* KLi₃B₄O₈ (space group #148), temp. 600 K: DFT-r2SCAN a-axis lattice thermal conductivity of a single 100 nm grain 1.5 W/m-K, κ_L along b in a single 100 nm grain 1.5 W/m-K, c-axis lattice thermal conductivity of a single 100 nm grain 1.2 W/m-K
* Sn₃IrS₈ (space group #12), temp. 600 K: r²SCAN+rVV10 (remark: metallic, and in good metals electrons carry most of the heat; the lattice part leaves out scattering by electrons, so may be too high) a-axis lattice thermal conductivity of a single 100 nm grain 4.2 W/m-K, κ_L along b in a single 100 nm grain 4.2 W/m-K, c-axis lattice thermal conductivity of a single 100 nm grain 2.6 W/m-K